DFT results

formula; symmetry; method; speed of sound (shear waves, polycrystal) [km/s]; elastic Debye temperature θD [K]
Cd5ZnTeS3Se2; Cm; Stillinger-Weber (force field); 2.466; 274.9
cubic InSbTe₂; Fd-3m; PET-OMAD-S (machine-learned potential); 1.624; 172.4